Simulation summary

triclinic Sr2WO4S (P-1, triclinic) by PET-MAD, harmonic, on a structure that the potential relaxed and DFT didn't -> lowest zone-center optical phonon frequency (MLIP, imaginary shown as negative) 20 1/cm, highest zone-centre mode wavenumber from an ML force field neglecting LO/TO splitting 926 1/cm, lowest cell-doubling zone-boundary phonon frequency (MLIP, imaginary modes shown as negative) 10 1/cm, frequency of the most unstable phonon mode with a machine-learned interatomic potential (negative, or 0 if all modes are stable) 0 1/cm, highest phonon wavenumber calculated with a machine-learning force field 932 1/cm, first moment of the normalised phonon DOS from a machine-learned potential 298 1/cm
orthorhombic SrMg2O3 (Immm, orthorhombic) by a learned potential, harmonic, on a structure that the potential relaxed and DFT didn't -> lowest zone-center optical phonon frequency (MLIP, imaginary shown as negative) 120 1/cm, highest zone-centre mode wavenumber from an ML force field neglecting LO/TO splitting 574 1/cm, lowest cell-doubling zone-boundary phonon frequency (MLIP, imaginary modes shown as negative) 72 1/cm, frequency of the most unstable phonon mode with a machine-learned interatomic potential (negative, or 0 if all modes are stable) 0 1/cm, highest phonon wavenumber calculated with a machine-learning force field 711 1/cm, first moment of the normalised phonon DOS from a machine-learned potential 352 1/cm
trigonal CuGa2Si2 (P-3m1, trigonal) by PET-MAD, harmonic, on a structure that the potential relaxed and DFT didn't -> lowest zone-center optical phonon frequency (MLIP, imaginary shown as negative) 10 1/cm, highest zone-centre mode wavenumber from an ML force field neglecting LO/TO splitting 504 1/cm, lowest cell-doubling zone-boundary phonon frequency (MLIP, imaginary modes shown as negative) 4 1/cm, frequency of the most unstable phonon mode with a machine-learned interatomic potential (negative, or 0 if all modes are stable) 0 1/cm, highest phonon wavenumber calculated with a machine-learning force field 504 1/cm, first moment of the normalised phonon DOS from a machine-learned potential 218 1/cm
monoclinic GaV3O9 (C2/m, monoclinic) by a learned potential, harmonic, on a structure that the potential relaxed and DFT didn't -> lowest zone-center optical phonon frequency (MLIP, imaginary shown as negative) 61 1/cm, highest zone-centre mode wavenumber from an ML force field neglecting LO/TO splitting 1065 1/cm, lowest cell-doubling zone-boundary phonon frequency (MLIP, imaginary modes shown as negative) 32 1/cm, frequency of the most unstable phonon mode with a machine-learned interatomic potential (negative, or 0 if all modes are stable) 0 1/cm, highest phonon wavenumber calculated with a machine-learning force field 1065 1/cm, first moment of the normalised phonon DOS from a machine-learned potential 414 1/cm
tetragonal NdInVN3 (P4/nmm, tetragonal) by PET-OMat, harmonic, on a structure that the potential relaxed and DFT didn't -> lowest zone-center optical phonon frequency (MLIP, imaginary shown as negative) -165 1/cm, highest zone-centre mode wavenumber from an ML force field neglecting LO/TO splitting 775 1/cm, lowest cell-doubling zone-boundary phonon frequency (MLIP, imaginary modes shown as negative) -167 1/cm, frequency of the most unstable phonon mode with a machine-learned interatomic potential (negative, or 0 if all modes are stable) -167 1/cm, highest phonon wavenumber calculated with a machine-learning force field 800 1/cm
orthorhombic PbIn16Se7S16 (Cmm2, orthorhombic), element: Pb by a learned potential, harmonic, on a structure that the potential relaxed and DFT didn't -> lowest zone-center optical phonon frequency (MLIP, imaginary shown as negative) 15 1/cm, highest zone-centre mode wavenumber from an ML force field neglecting LO/TO splitting 361 1/cm, lowest cell-doubling zone-boundary phonon frequency (MLIP, imaginary modes shown as negative) -10 1/cm, frequency of the most unstable phonon mode with a machine-learned interatomic potential (negative, or 0 if all modes are stable) -10 1/cm, highest phonon wavenumber calculated with a machine-learning force field 361 1/cm
Hf2SiO6 (P2/c) by PET-MAD, harmonic, on a structure that the potential relaxed and DFT didn't -> lowest zone-center optical phonon frequency (MLIP, imaginary shown as negative) 34 1/cm, highest zone-centre mode wavenumber from an ML force field neglecting LO/TO splitting 1029 1/cm, lowest cell-doubling zone-boundary phonon frequency (MLIP, imaginary modes shown as negative) 14 1/cm, frequency of the most unstable phonon mode with a machine-learned interatomic potential (negative, or 0 if all modes are stable) 0 1/cm, highest phonon wavenumber calculated with a machine-learning force field 1086 1/cm, first moment of the normalised phonon DOS from a machine-learned potential 427 1/cm